First-principles data

## BeAlB (#216)
r²SCAN+rVV10 results
crystallographic density D_x: 2.57 g/cc
E_coh: 4.73 eV per atom
DOS at E_F: 0.015 per eV per atom

## Hf2TaN3 (P63/mmc)
r2SCAN results
crystallographic density D_x: 14.31 g/cc
E_coh: 7.47 eV per atom
DOS at E_F: 0.19 per eV per atom

## Ce2Fe15Ga2 (#166)
PBE results
crystallographic density D_x: 8.07 g/cc
E_compound − E_competing phases: 128 meV per atom
E_coh: 4.65 eV per atom
DOS at E_F: 1.07 per eV per atom

## ZrFeSi (Pnma), no spin
r2SCAN results
crystallographic density D_x: 6.58 g/cc
E_coh: 5.63 eV per atom
DOS at E_F: 0.325 per eV per atom

## LiRuSi (#129)
r2SCAN results
crystallographic density D_x: 4.43 g/cc
E_coh: 4.59 eV per atom
DOS at E_F: 0.38 per eV per atom

## Fe3CrO6 (#9)
r²SCAN+U results
crystallographic density D_x: 4.84 g/cc

## ScPt2Zn (Fm-3m)
r2SCAN results
crystallographic density D_x: 13.11 g/cc
E_compound − E_competing phases: 62 meV per atom
E_coh: 5.20 eV per atom
DOS at E_F: 0.45 per eV per atom

## NaFeVO4 (Pc)
r²SCAN+U results
crystallographic density D_x: 3.77 g/cc

## AlBO3 (Cc)
r2SCAN results
crystallographic density D_x: 2.84 g/cc
E_compound − E_competing phases: 111 meV per atom
E_coh: 6.51 eV per atom

## LuCo4B4 (P42/n)
r2SCAN results
crystallographic density D_x: 8.54 g/cc
DOS at E_F: 0.259 per eV per atom

## Al3BC (P63/mmc)
r2SCAN results
crystallographic density D_x: 2.85 g/cc
E_coh: 5.11 eV per atom

## Bi2Ge7Te10 (#160)
r²SCAN+rVV10 results
crystallographic density D_x: 6.64 g/cc
E_compound − E_competing phases: 46 meV per atom
E_coh: 3.16 eV per atom

## elpasolite Cs2NaScF6 (Fm-3m)
PBEsol results
crystallographic density D_x: 4.377 g/cc
mean distance to the closest neighbouring atom: 2.280 Å
unit cell dimension a: 8.791 Å
⟨d⟩ from the Sc site to its 6 NNs: 2.029 Å
observed: a = 8.853 Å (cubic, perovskite-related)

## LuO(OH) (#160)
r²SCAN+D4 results
crystallographic density D_x: 7.24 g/cc
E_compound − E_competing phases: 83 meV per atom

## Ce6LuGa (#225)
PBEsol results
crystallographic density D_x: 9.27 g/cc
DOS at E_F: 2.85 per eV per atom

## KBOS (P-6)
LDA results
crystallographic density D_x: 1.88 g/cc

## double perovskite Cs2KBiF6
r2SCAN results
crystallographic density D_x: 4.73 g/cc
E_compound − E_competing phases: 5 meV per atom
E_coh: 3.83 eV per atom

## Tl4SnTe3 (#140)
r²SCAN+rVV10 results
crystallographic density D_x: 8.58 g/cc
E_compound − E_competing phases: -2 meV per atom
E_coh: 2.86 eV per atom
observed: density = 8.53 g/cm³ (tetragonal, directly measured)

## Pt2SI2 (#141)
rev-vdW-DF2 results
crystallographic density D_x: 7.39 g/cc
E_compound − E_competing phases: 60 meV per atom

## Ba2InBSe5 (#26)
PBE results
crystallographic density D_x: 4.76 g/cc
E_compound − E_competing phases: 21 meV per atom
E_coh: 3.97 eV per atom

## Na7InS3 (#139)
r²SCAN+rVV10 results
crystallographic density D_x: 2.41 g/cc
E_compound − E_competing phases: 38 meV per atom
E_coh: 2.85 eV per atom
DOS at E_F: 0.08 per eV per atom

## CaCoV2O5 (#20)
r²SCAN+U results
crystallographic density D_x: 4.91 g/cc
E_compound − E_competing phases: 70 meV per atom

## chalcopyrite CuAlSe2 (I-42d)
r²SCAN+rVV10 results
crystallographic density D_x: 4.83 g/cc
E_compound − E_competing phases: -35 meV per atom
E_coh: 4.06 eV per atom
observed: density = 4.7 g/cm³ (chalcopyrite)

## Re3S4Cl (#2)
PBE results
crystallographic density D_x: 6.35 g/cc
E_compound − E_competing phases: 15 meV per atom
E_coh: 5.27 eV per atom

## Zr2CO2 (#164)
r²SCAN+rVV10 results
crystallographic density D_x: 6.30 g/cc
E_compound − E_competing phases: 136 meV per atom
E_coh: 7.63 eV per atom

## NiMoO4 (#63)
r²SCAN+U results
crystallographic density D_x: 4.77 g/cc
E_compound − E_competing phases: 10 meV per atom

## Na2NiO3 (#12)
PBE results
crystallographic density D_x: 4.04 g/cc
E_compound − E_competing phases: -35 meV per atom
E_coh: 3.87 eV per atom

## Sb7AsO12 (R3m)
r2SCAN results
crystallographic density D_x: 5.18 g/cc
E_compound − E_competing phases: 4 meV per atom
E_coh: 4.09 eV per atom

## Ca4VO5 (#12)
r²SCAN+U results
crystallographic density D_x: 3.75 g/cc
E_compound − E_competing phases: 26 meV per atom

## Na2Pt9Tl8 (#191)
r2SCAN results
crystallographic density D_x: 14.46 g/cc
E_coh: 3.85 eV per atom
DOS at E_F: 0.24 per eV per atom

## Pb2ZrVO6 (#107)
r²SCAN+U results
crystallographic density D_x: 7.96 g/cc

## CaLa2Si (Pnma)
PBE results
crystallographic density D_x: 4.52 g/cc
E_compound − E_competing phases: 110 meV per atom
E_coh: 4.04 eV per atom
DOS at E_F: 1.16 per eV per atom